compound, space group, theory, result, experiment
Br6CeCs2Li elpasolite, -, r2SCAN+U, formation energy relative to the convex hull 1 meV atom⁻¹; ρ 4.13 g/cm3, -
Ca2Cl2O8S2, #12, r2SCAN meta-GGA, formation energy relative to the convex hull 78 meV atom⁻¹; E_coh 4.52 eV atom⁻¹; ρ 2.57 g/cm3, -
Mn2S4Y, #2, r2SCAN meta-GGA, formation energy relative to the convex hull 76 meV atom⁻¹; E_coh 4.63 eV atom⁻¹; ρ 3.57 g/cm3, -
O13P2Sn8, #12, r2SCAN meta-GGA, formation energy relative to the convex hull 28 meV atom⁻¹; E_coh 4.74 eV atom⁻¹; ρ 5.39 g/cm3; formation energy with SOC -1.699 eV atom⁻¹, -
BrFHg2, #8, r2SCAN+rVV10, formation energy relative to the convex hull 74 meV atom⁻¹; E_coh 1.82 eV atom⁻¹; ρ 7.99 g/cm3; formation energy with SOC -0.850 eV atom⁻¹, -
MnNi2O24P6V3, #1, r2SCAN+U, formation energy relative to the convex hull 35 meV atom⁻¹; ρ 3.50 g/cm3, -
CdCl6MgPb, #163, r2SCAN+rVV10, formation energy relative to the convex hull 27 meV atom⁻¹; E_coh 3.25 eV atom⁻¹; ρ 3.98 g/cm3; formation energy with SOC -1.643 eV atom⁻¹, -
BaRuO4Cl, P-1, r2SCAN meta-GGA, formation energy relative to the convex hull 79 meV atom⁻¹; E_coh 4.63 eV atom⁻¹; ρ 3.74 g/cm3, -
CrO6SeY, #163, r2SCAN+U, formation energy relative to the convex hull 39 meV atom⁻¹; ρ 5.09 g/cm3, -
wolframite-type NaO8ScW2, -, r2SCAN meta-GGA, formation energy relative to the convex hull 7 meV atom⁻¹; E_coh 6.34 eV atom⁻¹; ρ 6.43 g/cm3; formation energy with SOC -2.679 eV atom⁻¹, density = 6.34 g/cm³ (single crystal)
NiFeF4, Pnc2, r2SCAN+U, formation energy relative to the convex hull 19 meV atom⁻¹; ρ 4.56 g/cm3, -
B4Bi4O14, #2, r2SCAN meta-GGA, formation energy relative to the convex hull 90 meV atom⁻¹; E_coh 5.07 eV atom⁻¹; ρ 5.67 g/cm3; formation energy with SOC -1.629 eV atom⁻¹, -